* Lu3Ir2Ge3 (space group Cmcm): DFT-r2SCAN share of sunlight that a flat surface absorbs 50 %, plasmonic quality −ε1/ε2 at 633 nm 0.00, reflectance at 633 nm 48 %, transmittance of daylight through a film 10 nm thick 34 %, contrast of the reflectance between polarisations at 633 nm 6 points, ratio of the second-greatest to the greatest of the three principal plasma energies 0.64
* InTaSe2 (space group P-6m2, hexagonal): r²SCAN+rVV10 share of sunlight that a flat surface absorbs 53 %, plasmonic quality −ε1/ε2 at 633 nm 0.00, reflectance at 633 nm 45 %, transmittance of daylight through a film 10 nm thick 49 %, contrast of the reflectance between polarisations at 633 nm 15 points
* Ag3O (space group P-31m, trigonal): DFT-r2SCAN share of sunlight that a flat surface absorbs 60 %, transmittance of daylight through a film 200 nm thick 0.0 %, ratio of the second-greatest to the greatest of the three principal plasma energies 0.78, reflectance at 555 nm 39 %, plasmonic quality −ε1/ε2 at 555 nm 0.00, contrast of the reflectance between polarisations at 555 nm 2 points
* Ti2CF2 (space group R-3m, rhombohedral): r²SCAN+rVV10 share of sunlight that a flat surface absorbs 46 %, plasmonic quality −ε1/ε2 at 633 nm 0.00, reflectance at 633 nm 47 %, contrast of the reflectance between polarisations at 633 nm 5 points
* CaPb (space group P4/mmm): DFT-r2SCAN share of sunlight that a flat surface absorbs 33 %, plasmonic quality −ε1/ε2 at 633 nm 0.85, reflectance at 633 nm 73 %, transmittance of daylight through a film 10 nm thick 51 %, contrast of the reflectance between polarisations at 633 nm 43 points
* half-Heusler NiZnSb: DFT-r2SCAN share of sunlight that a flat surface absorbs 39 %, plasmonic quality −ε1/ε2 at 555 nm 0.00, reflectance at 555 nm 42 %, transmittance of daylight through a film 10 nm thick 30 %, contrast of the reflectance between polarisations at 555 nm 0 points, ratio of the second-greatest to the greatest of the three principal plasma energies 1
* Mg2PtSi (space group P63/mmc): DFT-r2SCAN share of sunlight that a flat surface absorbs 52 %, plasmonic quality −ε1/ε2 at 633 nm 0.00, reflectance at 633 nm 48 %, transmittance of daylight through a film 10 nm thick 26 %, contrast of the reflectance between polarisations at 633 nm 8 points, ratio of the second-greatest to the greatest of the three principal plasma energies 1
* HfZrSe3 (space group C2/m): DFT-r2SCAN share of sunlight that a flat surface absorbs 55 %, plasmonic quality −ε1/ε2 at 633 nm 0.00, reflectance at 633 nm 30 %, share of daylight that a film 10 nm thick passes 65 %
* MgCuGa2 (space group Cmcm): DFT-r2SCAN share of sunlight that a flat surface absorbs 31 %, plasmonic quality −ε1/ε2 at 300 nm 1.40, reflectance at 300 nm 72 %, transmittance of daylight through a film 10 nm thick 11 %, contrast of the reflectance between polarisations at 300 nm 6 points, ratio of the second-greatest to the greatest of the three principal plasma energies 0.85
* BaPt2B2 (space group I4/mmm, tetragonal): DFT-r2SCAN share of sunlight that a flat surface absorbs 51 %, plasmonic quality −ε1/ε2 at 633 nm 0.00, reflectance at 633 nm 46 %, transmittance of daylight through a film 10 nm thick 32 %, contrast of the reflectance between polarisations at 633 nm 10 points
* Sr2MgAl3 (space group P63/mmc): DFT-r2SCAN share of sunlight that a flat surface absorbs 35 %, plasmonic quality −ε1/ε2 at 300 nm 0.60, reflectance at 300 nm 54 %, transmittance of daylight through a film 10 nm thick 27 %
* Heusler YPd2In: DFT-r2SCAN share of sunlight that a flat surface absorbs 33 %, plasmonic quality −ε1/ε2 at 633 nm 1.46, reflectance at 633 nm 69 %, transmittance of daylight through a film 10 nm thick 62 %, contrast of the reflectance between polarisations at 633 nm 0 points, ratio of the second-greatest to the greatest of the three principal plasma energies 1
* NiCuAl2 (space group P4/mmm, tetragonal): DFT-r2SCAN share of sunlight that a flat surface absorbs 37 %, plasmonic quality −ε1/ε2 at 350 nm 0.28, reflectance at 350 nm 48 %, transmittance of daylight through a film 10 nm thick 18 %, contrast of the reflectance between polarisations at 350 nm 10 points, ratio of the second-greatest to the greatest of the three principal plasma energies 1
* Zr2BBr2 (space group P-3m1, trigonal): DFT-r2SCAN share of sunlight that a flat surface absorbs 64 %, plasmonic quality −ε1/ε2 at 633 nm 0.00, reflectance at 633 nm 34 %, transmittance of daylight through a film 10 nm thick 71 %
* BiTe2 (space group P-3m1): DFT-r2SCAN share of sunlight that a flat surface absorbs 23 %, plasmonic quality −ε1/ε2 at 250 nm 1.80, reflectance at 250 nm 63 %, transmittance of daylight through a film 10 nm thick 18 %, contrast of the reflectance between polarisations at 250 nm 1 points
* Ag13OsO6 (space group Fm-3c, cubic): DFT-r2SCAN share of sunlight that a flat surface absorbs 45 %, transmittance of daylight through a film 200 nm thick 0.0 %, ratio of the second-greatest to the greatest of the three principal plasma energies 1, reflectance at 555 nm 56 %, plasmonic quality −ε1/ε2 at 555 nm 0.57, contrast of the reflectance between polarisations at 555 nm 0 points
* TaNbS4 (space group P-3m1, trigonal): r²SCAN+rVV10 share of sunlight that a flat surface absorbs 56 %, plasmonic quality −ε1/ε2 at 633 nm 0.10, reflectance at 633 nm 44 %
* Ni3PS4 (space group C2), wavelength: 633, thickness: 200: DFT-r2SCAN share of sunlight that a flat surface absorbs 56 %, transmittance of daylight through a film 200 nm thick 0.0 %, width of the hyperbolic range of photon energy 0.00 eV, contrast of the reflectance between polarisations at 633 nm 3 points
* Y3Si2C2 (space group Cmmm, orthorhombic): r²SCAN+rVV10 share of sunlight that a flat surface absorbs 54 %, plasmonic quality −ε1/ε2 at 633 nm 0.00, reflectance at 633 nm 43 %, transmittance of daylight through a film 10 nm thick 35 %, contrast of the reflectance between polarisations at 633 nm 4 points, mean ε2 of the transitions between bands from 800 to 2500 nm 19.5
* Nb2CN (space group P4/mmm, tetragonal): DFT-r2SCAN share of sunlight that a flat surface absorbs 23 %, plasmonic quality −ε1/ε2 at 800 nm 1.79, reflectance at 800 nm 85 %, transmittance of daylight through a film 10 nm thick 43 %, contrast of the reflectance between polarisations at 800 nm 9 points, ratio of the second-greatest to the greatest of the three principal plasma energies 1
* YPtP (space group P-6m2, hexagonal): DFT-r2SCAN share of sunlight that a flat surface absorbs 54 %, plasmonic quality −ε1/ε2 at 633 nm 0.00, reflectance at 633 nm 46 %, transmittance of daylight through a film 10 nm thick 39 %, contrast of the reflectance between polarisations at 633 nm 15 points
* Rb2BiSe6 (space group R-3): r²SCAN+rVV10 share of sunlight that a flat surface absorbs 73 %, plasmonic quality −ε1/ε2 at 633 nm 0.00, reflectance at 633 nm 21 %, transmittance of daylight through a film 200 nm thick 2 %, contrast of the reflectance between polarisations at 633 nm 0 points
* Rb2TlPo6 (space group P4/mmm, tetragonal): r²SCAN+rVV10 share of sunlight that a flat surface absorbs 33 %, plasmonic quality −ε1/ε2 at 633 nm 6.16, reflectance at 633 nm 70 %, transmittance of daylight through a film 10 nm thick 82 %, contrast of the reflectance between polarisations at 633 nm 74 points
* BiThSe (space group P4/nmm, tetragonal): r²SCAN+rVV10 share of sunlight that a flat surface absorbs 49 %, plasmonic quality −ε1/ε2 at 633 nm 0.00, reflectance at 633 nm 38 %